r2SCAN run on CrAs in P63/mmc finished: principal component of the electric field gradient at the chromium site = -0.79 ×10²¹ V/m², EFG asymmetry parameter η at the Cr site = 0.00, Cr quadrupolar coupling magnitude = 2.85 MHz, max. NQR freq. (Cr) = 1.42 MHz, principal component of the electric field gradient at the arsenic site = 3.22 ×10²¹ V/m², EFG asymmetry parameter η at the As site = 0.00